r2SCAN predicts that Tl2SnSe5 (space group I4/mcm) has a volume of the conventional unit cell (Z = 4) of 910.4 Å³. r²SCAN+rVV10 gives Na3CuSeCl2 (space group P63/mmc) a volume of the unit cell of 294.3 Å³, a number of atoms in the cell of 14 and a volume per atom of 21.02 Å³. r2SCAN predicts that Mg2CdZnO4 (space group R3m) has a cell volume V (hexagonal axes) of 247.6 Å³, a number of atoms in the cell of 24 and a volume per atom of 10.32 Å³. r2SCAN gives Cd3Zn3S2Te4 (space group Cm) a volume of the unit cell (Z = 2) of 683.5 Å³. r2SCAN gives Y2Ge2O7 (space group C2/m) a unit-cell volume (22 atoms) of 310.0 Å³. r2SCAN gives USiS (space group P4/nmm) (remark: doubtful) a unit cell volume (Z = 2) of 121.1 Å³. PBE gives AuAg9In2 (space group Cmmm) a volume of the unit cell (24 atoms) of 446.4 Å³. vdW-DF predicts that NbNi2Al3 (space group P4/mmm) has a cell volume V of 84.96 Å³, a number of formula units Z of 1 and a volume per atom of 14.16 Å³. r²SCAN+D3(BJ) predicts that TiSnZrS3Se3 (space group R3) has a volume of the conventional unit cell (hexagonal axes) of 631.3 Å³ and a number of formula units Z of 3. r2SCAN gives Nb2TiVO8 (space group Cmmm) a volume of the conventional unit cell of 266.5 Å³ and a number of atoms in the cell of 24. r2SCAN predicts that ZrMo3P4 (space group P-6m2) has a unit cell volume of 123.0 Å³ and a number of formula units Z of 1. r²SCAN+SOC predicts that VRe8 (space group I4/mmm) has a cell volume V of 263.3 Å³, a number of formula units Z of 2 and a volume per atom of 14.63 Å³. LDA gives ZnCd5S2Te4 (space group P3m1) a cell volume V of 342.1 Å³ and a number of formula units Z of 1. PET-OMAD-S (machine-learned potential) gives Zr2RuRh (space group Amm2) a cell volume (Z = 4) of 277.4 Å³. PBEsol gives Li4Rh2CdPb (space group R3m) a cell volume V (hexagonal axes, Z = 3) of 371.1 Å³. PET-OMAD-S (machine-learned potential) predicts that Rb3La2P3 (space group R-3m) has a unit cell volume (hexagonal axes) of 1055 Å³ and a number of formula units Z of 3.